Calculated properties

Calculations on Magnéli phase V$_{5}$O$_{9}$ with harmonic phonons in HSE06 (with PBEsol+U's Born charges) yield a vibrational entropy at 298 K (HSE06) of 210 J/(mol K), a heat capacity at 298 K in the harmonic approximation (HSE06) of 252 J/(mol K), an ω$_{upper}$/ω$_{lower}$ of the lowest phonon gap (HSE06, 1 if none) of 1, a HSE06 hybrid-functional frequency of the top Gamma-point mode excluding the LO shift of 862 cm^-1, a largest imaginary phonon frequency (HSE06, given as negative, 0 if none) of 0 cm^-1 and a minimum Γ-point optical mode frequency with the HSE06 hybrid functional (imaginary modes negative) of 153 cm^-1. Measurements on it find a standard entropy of 258.74 J/(mol K) (298 K). With harmonic phonons in HSE06 (as a correction to r2SCAN's), we obtain for high-temperature barium germanate (BaGeO3) a vibrational entropy at 298 K (HSE06) of 126.5 J/(mol K), a heat capacity at 298 K in the harmonic approximation (HSE06) of 97.0 J/(mol K), an ω$_{upper}$/ω$_{lower}$ of the lowest phonon gap (HSE06, 1 if none) of 1.08, a HSE06 hybrid-functional frequency of the top Gamma-point mode excluding the LO shift of 829 cm^-1, a largest imaginary phonon frequency (HSE06, given as negative, 0 if none) of 0 cm^-1 and a minimum Γ-point optical mode frequency with the HSE06 hybrid functional (imaginary modes negative) of 40 cm^-1.